First-principles data

Formula	Space group	Case	Method	Remark	γ_surf [J m-2]
CoNiSi₄ (100)	Pmmn	d_slab = 7.5 Å	LDA	doubtful: it includes the strain energy of another functional's geometry	1.93